DFT results

* Ca3MnCl8 (space group R-3m): r2SCAN+U+rVV10 E_hull 34 meV per atom, mass density 2.42 g cm⁻³
* Sb2OTe2 (space group C2/m): r2SCAN+rVV10 ΔEf -0.5 eV/atom
* HfZrNb₂Si₂ (space group I4mm): HISS electronic DOS in a window of about ±0.4 eV centered on the Fermi energy 0.379 states/eV per atom
* Pd₃Au₁₂In (space group P4/mmm): r2SCAN+rVV10 electronic DOS in a window of about ±0.4 eV centered on the Fermi energy 0.287 states/eV per atom
* Sn₂PbSi₅ (space group P4̄2m), -1.5% axial strain in the [001] direction: HSE06 lowest zone-centre optic mode frequency (negative when imaginary) 60.51 cm^-1
* PtCuAgIn (space group F4̄3m): r²SCAN reflectance dip wavelength 400 nm, reflectance at the dip 30 %
* CuScHfS₄ (space group Imma), vacancy on the copper sublattice: HSE06 E(−/0) - E_VBM 0.01 eV, E_CBM - E(−/0) 0.89 eV
* PtNiGeSi (space group Pm): SCAN electronic DOS in a window of about ±0.2 eV centered on the Fermi energy 0.259 states/eV per atom
* Zr6Bi2Sb (space group P-62m): r²SCAN reflectance dip wavelength 450 nm, reflectance at the dip 37 %
* monoclinic HfO₂, complex of a tungsten dopant on a hafnium site and a lutetium dopant on a hafnium site: HSE06 (remark: shallow levels aren't counted) max. stable charge state 1 e, most negative stable charge state -2 e
* Sn₃GeTe₄ (space group R3m): r2SCAN+rVV10 vib. free energy (50 K) 14 meV per atom, vib. free energy (100 K) 5 meV per atom, vib. free energy (200 K) -28 meV per atom, vib. free energy (298 K) -73 meV per atom, vib. free energy (600 K) -256 meV per atom, vib. free energy (1000 K) -559 meV per atom
* Kr (space group Pm3̄n): CHGNet 0.3.0+D3(BJ) (machine-learned potential) lowest zone-centre optic mode frequency (negative when imaginary) -31.52 cm^-1